DFT results

When TaNbWMo in P-43m is calculated with PBEsol, the unit cell volume is 262.5 Å³ and the number of atoms in the cell is 16. We ran r2SCAN on Sc₅Sn in Cmcm, orthorhombic and found that its unit-cell volume is 1131 Å³ and its number of formula units Z is 8. When Hg3Zn2Te5 in R3m is calculated with PBEsol, the cell volume V (hexagonal axes) is 954.8 Å³ and the number of formula units Z is 3. When SrBr₂ in Pca2₁, orthorhombic is calculated with r2SCAN, the volume of the unit cell (Z = 4) is 411.6 Å³. We ran PBE on Ta₄Ni₁₁ in C2/m, monoclinic and found that its unit cell volume (30 atoms) is 376.5 Å³. When Cs₂HgTe₂ in Pbam, orthorhombic is calculated with PBEsol, the unit cell volume (Z = 2) is 469.0 Å³. We ran LDA on BaAuAg in C2/m, monoclinic and found that its volume of the unit cell (12 atoms) is 321.2 Å³. We ran r2SCAN on BaNbF₇ in P2₁/m, monoclinic and found that its volume of the conventional unit cell is 261.5 Å³, its number of atoms in the cell is 18 and its volume per atom is 14.53 Å³. We ran r2SCAN on CsPbBi in P2₁2₁2₁, orthorhombic and found that its unit cell volume is 1159 Å³, its number of atoms in the cell is 24 and its volume per atom is 48.31 Å³. When ordered Hg₀.₆Zn₀.₄S₀.₈Te₀.₂ in R3m, rhombohedral is calculated with PBEsol, the cell volume V (hexagonal axes, 30 atoms) is 735.9 Å³ and the volume per atom is 24.53 Å³. We ran SCAN on TaNiP in P63/mmc and found that its cell volume is 78.53 Å³ and its number of formula units Z is 2. When FePt₂Ge in Fm3̄m, cubic is calculated with LDA, the unit cell volume is 224.7 Å³ and the number of formula units Z is 4. We ran BEEF-vdW on Ta₂W₃Co₄ in P3̄m1, trigonal and found that its cell volume (9 atoms) is 130.8 Å³. We ran HSE06+D3 on In₂Al₅GaTe₂Se₂S₄ in Cm, monoclinic and found that its cell volume is 834.9 Å³ and its number of formula units Z is 2. We ran SevenNet-l3i5 (machine-learned potential) on CuAu-ordered GaAlAs2 in P-4m2 and found that its unit cell volume is 95.19 Å³ and its number of atoms in the cell is 4. We ran MACE-MPA-0 (machine-learned potential) on V₂Rh₃ in I4/mmm, tetragonal and found that its conventional cell volume (10 atoms) is 137.6 Å³. We ran MS-PBEl on Cu₃Ir₄Pb₂ in P3̄m1, trigonal and found that its unit cell volume is 137.5 Å³ and its number of formula units Z is 1. When NbI₅ in P1̄, triclinic is calculated with revPBE+D3, the volume of the unit cell is 433.0 Å³ and the number of atoms in the cell is 12. We ran PET-OMat-S (machine-learned potential) on oP10-FeB₄ and found that its conventional cell volume (Z = 2) is 71.60 Å³ and its volume per atom is 7.160 Å³. When PtCuIn4 in I422 is calculated with PET-OMat-S (machine-learned potential), the unit cell volume is 246.9 Å³ and the number of formula units Z is 2. When A15 Ta₃Si is calculated with r2SCAN, the unit cell volume (8 atoms) is 132.5 Å³. We ran PBEsol on BeCdO₂ in I4̄2d, tetragonal and found that its volume of the unit cell (Z = 4) is 166.4 Å³. When Cu2ZnGeTe4 in I-42m is calculated with LDA, the unit cell volume is 409.7 Å³ and the number of atoms in the cell is 16. We ran LDA on Pb3SeTe2 in P-3m1 and found that its unit cell volume (Z = 1) is 183.4 Å³. When Mg₆Rh₂Ir in P3̄m1, trigonal is calculated with r2SCAN, the unit-cell volume is 148.6 Å³ and the number of atoms in the cell is 9. When GdNiSi in I4₁md, tetragonal is calculated with PBEsol, the cell volume is 214.8 Å³ and the number of atoms in the cell is 12. When RuAgCu₂ in P2/m, monoclinic is calculated with MACE-MPA-0 (machine-learned potential), the cell volume V is 56.58 Å³ and the number of atoms in the cell is 4. We ran PBE+D3(BJ) on PtSTe in P6₃mc, hexagonal and found that its volume of the conventional unit cell (6 atoms) is 123.1 Å³ and its volume per atom is 20.52 Å³. We ran PET-OMat-S (machine-learned potential) on YAgSe2 in P2/m and found that its cell volume V is 213.1 Å³ and its number of formula units Z is 2. We ran HSE06 on Mg₂AsI₃Br₄ in P3̄, trigonal and found that its volume of the conventional unit cell (20 atoms) is 778.2 Å³. We ran r2SCAN+U on HgCr2O4 in Fd-3m and found that its unit cell volume is 658.0 Å³ and its number of formula units Z is 8. When SrCl₂ in Pnma, orthorhombic is calculated with PET-OMAD-S+D3(BJ) (machine-learned potential), the cell volume (Z = 4) is 332.7 Å³ and the volume per atom is 27.73 Å³.